r²SCAN+SOC run on rhombohedral scandium(III) sulfide in R-3c finished: valence split off energy = 0.095 eV, valence spin splitting = 0.00 meV, valence spin splitting coefficient α = 0.00 eV Å, conduction spin splitting = 0.00 meV, conduction spin splitting coefficient α = 0.00 eV Å
r²SCAN+SOC run on Fr2RbNbTe4 in I-42m finished: valence split off energy = 0.38 eV, valence spin splitting = 1 meV, valence spin splitting coefficient α = 0.06 eV Å, conduction spin splitting = 0.00 meV
r²SCAN+SOC run on tetragonal BaAl2Te4 in I4/m finished: valence split off energy = 0.85 eV, valence spin splitting = 0.00 meV, valence spin splitting coefficient α = 0.00 eV Å, conduction spin splitting = 0.00 meV, conduction spin splitting coefficient α = 0.00 eV Å
r²SCAN+SOC run on triclinic ZnGa2TeSe3 in P1 finished: valence split off energy = 0.52 eV, valence spin splitting = 0.00 meV, valence spin splitting coefficient α = 0.12 eV Å, conduction spin splitting = 0.00 meV, conduction spin splitting coefficient α = 0.20 eV Å